First-principles data

formula	symmetry	theory	ratio of absorption cross-section to particle volume for a small sphere suspended in water at wavelengths of 400 to 700 nm [μm²/μm³]	ratio of absorption cross-section to particle volume for a small sphere suspended in water at wavelengths of 700 to 1350 nm [μm²/μm³]
Tm3InN	Pm-3m	r2SCAN meta-GGA	13	1.7